Calculations on CaAsO3 (P1) with DFT (r2SCAN) yield an occupation n_4s per As atom of 0.9, a VBM-referenced center of mass of the occupied As 4s partial DOS of -7.46 eV, an occupation n_4p per As atom of 1.5, a VBM-referenced center of mass of the occupied As 4p partial DOS of -4.41 eV, an occupation n_2p per O atom of 5.1 and a VBM-referenced center of mass of the occupied O 2p partial DOS of -2.85 eV.

With DFT (r2SCAN), we obtain for La2Mg12Ga7 (P-3) an occupation n_4p per Ga atom of 3.4 and a band center ε_4p − EF of occupied Ga states of -1.98 eV.

With DFT (r2SCAN), we obtain for AcNiSn2 (Cmcm) an occupation n_6d per Ac atom of 2.3, a band center ε_6d − EF of occupied Ac states of -2.69 eV, an occupation n_5f per Ac atom of 0.4, a band center ε_5f − EF of occupied Ac states of -3.06 eV, an occupation n_3d per Ni atom of 8.9 and a band center ε_3d − EF of occupied Ni states of -1.79 eV.

With r²SCAN+rVV10, we obtain for C13H9Cl2N5 (P-1) an occupation n_2p per C atom of 2.7, a VBM-referenced center of mass of the occupied C 2p partial DOS of -5.02 eV, an occupation n_1s per H atom of 0.7, a VBM-referenced center of mass of the occupied H 1s partial DOS of -6.10 eV, an occupation n_2p per N atom of 3.0 and a VBM-referenced center of mass of the occupied N 2p partial DOS of -4.71 eV.

With DFT (r2SCAN), we obtain for NdC6N9 (Cmcm) an occupation n_5d per Nd atom of 1.3, a VBM-referenced center of mass of the occupied Nd 5d partial DOS of -4.11 eV, an occupation n_2p per C atom of 2.1, a VBM-referenced center of mass of the occupied C 2p partial DOS of -4.54 eV, an occupation n_2p per N atom of 3.7 and a VBM-referenced center of mass of the occupied N 2p partial DOS of -3.39 eV.

Calculations on Cu3TaTe3S (R3m) with r²SCAN+rVV10 yield an occupation n_3d per Cu atom of 9.7, a VBM-referenced center of mass of the occupied Cu 3d partial DOS of -2.65 eV, an occupation n_5d per Ta atom of 4.1, a VBM-referenced center of mass of the occupied Ta 5d partial DOS of -3.15 eV, an occupation n_5s per Te atom of 1.8 and a VBM-referenced center of mass of the occupied Te 5s partial DOS of -11.49 eV.

Calculations on Ni7P4 (P-6m2) with DFT (r2SCAN) yield an occupation n_3d per Ni atom of 8.8, a band center ε_3d − EF of occupied Ni states of -2.81 eV, an occupation n_3p per P atom of 3.8 and a band center ε_3p − EF of occupied P states of -5.72 eV.

Calculations on Mn5Co6Sb (Immm) with DFT (r2SCAN) yield an occupation n_5p per Sb atom of 3.7 and a band center ε_5p − EF of occupied Sb states of -5.08 eV.